Computed values

According to HSE06 hybrid DFT, amorphous Ge30Ga9Si7Se54 (remark: a learned potential made the glass) has a computed gap without tail states of 2.06 eV.
According to r2SCAN meta-GGA, the (112̄0) face of CaPdPb [#189] (Pb-terminated, with 2 Ca beneath) has a work function of 3.18 eV.
According to r2SCAN meta-GGA, Ba₃Pt₄Sn₄ [#217] has a shear modulus of 13.3 GPa, a Young's modulus of 37.7 GPa, a Poisson ratio of 0.42, a density of 9.18 g/cm³, a hydrostatic bulk modulus of 74.3 GPa and a universal anisotropy index of 3.5.
According to r2SCAN meta-GGA, LaCo₃Si₂ [#191] has a colour CIELAB (L*) of 74, a colour CIELAB (a*) of 0.00, a colour CIELAB (b*) of 6 and a colour CIELAB (C*) of 6.
According to HSE06 hybrid DFT, ZnSnN₂ [#156] has a formation energy of 0.17 eV/atom.
According to r2SCAN+rVV10, HoBr₂F [#194] (remark: 4f moments left out) has a net magnetic moment of 0.00 μB/atom.
At the r2SCAN meta-GGA level, LaTaO₄ [#36] shows a computed least direct gap of 3.97 eV and a computed band gap with spin-orbit coupling of 3.83 eV.
According to r2SCAN meta-GGA, Ca₃PtGe₃ [#12] has a states at the Fermi level of 0.27 per eV per atom.
At the r2SCAN shifted to the HSE06 gap level, ZnPdP₂O₇ [#74] shows a computed onset above band gap of 1.88 eV, an onset of direct absorption at 10 per μm of 5.04 eV, a direct absorption at 589 nm of 0.00 per μm and an efficiency of an ideal solar cell 0.5 μm thick by direct absorption of 2.2 %.
At the r2SCAN meta-GGA level, Nb₅Si₃ [#140] shows a unscreened plasma energy of free electrons of 3.71 eV, a least unscreened plasma energy over polarisations of 3.65 eV, a lowest plasmon of 20.47 eV, a sunlight absorbed by an opaque piece of 43 %, a daylight through a 10 nm film of 25 % and a width of hyperbolic range of 0.00 eV.
According to HSE06 hybrid DFT, ReO₃ [#191] has a density of states within about 0.2 eV of the Fermi level of 0.157 states/eV per atom and a mean Fermi velocity of 9.068 10⁵ m/s.
At the r2SCAN meta-GGA level, Y₃TcO₇ [#20] shows a mean spins with what they induce (Tc) of 1.91 μB.